formula  symmetry  functional  result
BaLaCuS3  Pnma  r2SCAN+rVV10  conduction-band density-of-states effective mass 0.73 m_e; conduction-band effective DOS at 300 K 1.6e+19 cm^-3; ΔE to next CB 0.33 eV; hole effective mass 1.6 m_e; density of states effective mass of holes 1.6 m_e; effective density of states for holes at T = 300 K 5e+19 cm^-3
RbPa2Br8  P-1  r2SCAN+rVV10  conduction-band density-of-states effective mass 3.0 m_e; conduction-band effective DOS at 300 K 1.3e+20 cm^-3; energy of the next same-spin conduction band above the lowest conduction band 0.32 eV; ΔE from CBM to opposite-spin CBM 1.02 eV; hole effective mass 5.6 m_e; density of states effective mass of holes 5.6 m_e
CsCuS  Pnma  r2SCAN+rVV10  conduction-band density-of-states effective mass 0.48 m_e; conduction-band effective DOS at 300 K 8.3e+18 cm^-3; ΔE to next CB 0.42 eV; hole effective mass 0.69 m_e; density of states effective mass of holes 2.0 m_e; effective density of states for holes at T = 300 K 7.3e+19 cm^-3
NaVP2S6  Fdd2  r2SCAN meta-GGA  conduction-band density-of-states effective mass 8.7 m_e; conduction-band effective DOS at 300 K 6.4e+20 cm^-3; energy of the next same-spin conduction band above the lowest conduction band 0.00 eV; ΔE from CBM to opposite-spin CBM 0.99 eV; hole effective mass 9.3 m_e; density of states effective mass of holes 6.8 m_e
monoclinic Na2B12H12  -  r2SCAN meta-GGA  conduction-band density-of-states effective mass 0.55 m_e; conduction-band effective DOS at 300 K 1e+19 cm^-3; ΔE to next CB 0.77 eV; hole effective mass 7.7 m_e; density of states effective mass of holes 18 m_e; effective density of states for holes at T = 300 K 1.9e+21 cm^-3
Rb5GeP3  Pnma  r2SCAN+rVV10  conduction-band density-of-states effective mass 1.7 m_e; conduction-band effective DOS at 300 K 5.3e+19 cm^-3; ΔE to next CB 0.00 eV; hole effective mass 3.2 m_e; density of states effective mass of holes 4.3 m_e; effective density of states for holes at T = 300 K 2.2e+20 cm^-3
BiAl2Se4  P4/nnc  r2SCAN+rVV10  conduction-band density-of-states effective mass 6.9 m_e; conduction-band effective DOS at 300 K 4.5e+20 cm^-3; ΔE to next CB 0.00 eV; hole effective mass 2.2 m_e; density of states effective mass of holes 7.2 m_e; effective density of states for holes at T = 300 K 4.9e+20 cm^-3
CaYCuTe3  P21/m  r2SCAN+rVV10  conduction-band density-of-states effective mass 0.79 m_e; conduction-band effective DOS at 300 K 1.8e+19 cm^-3; ΔE to next CB 0.37 eV; hole effective mass 0.60 m_e; density of states effective mass of holes 1.3 m_e; effective density of states for holes at T = 300 K 3.6e+19 cm^-3
C9H6O7Sr  P-1  r2SCAN+rVV10  conduction-band density-of-states effective mass 7.7 m_e; conduction-band effective DOS at 300 K 5.4e+20 cm^-3; ΔE to next CB 0.11 eV; hole effective mass 5.0 m_e; density of states effective mass of holes 5.8 m_e; effective density of states for holes at T = 300 K 3.5e+20 cm^-3
AcScGa2O6  R-3  r2SCAN meta-GGA  conduction-band density-of-states effective mass 0.40 m_e; conduction-band effective DOS at 300 K 6.5e+18 cm^-3; ΔE to next CB 1.98 eV; hole effective mass 2.6 m_e; density of states effective mass of holes 6.1 m_e; effective density of states for holes at T = 300 K 3.8e+20 cm^-3
Li2NpZrO6  R3  r2SCAN meta-GGA  conduction-band density-of-states effective mass 8.2 m_e; conduction-band effective DOS at 300 K 5.9e+20 cm^-3; energy of the next same-spin conduction band above the lowest conduction band 0.00 eV; density of states effective mass of holes 32 m_e; effective density of states for holes at T = 300 K 4.6e+21 cm^-3; splitting between the top valence band and the next same-spin band 0.57 eV
Cs2CdGeS4  Fddd  r2SCAN+rVV10  conduction-band density-of-states effective mass 0.90 m_e; conduction-band effective DOS at 300 K 2.1e+19 cm^-3; ΔE to next CB 0.07 eV; hole effective mass 1.7 m_e; density of states effective mass of holes 2.9 m_e; effective density of states for holes at T = 300 K 1.2e+20 cm^-3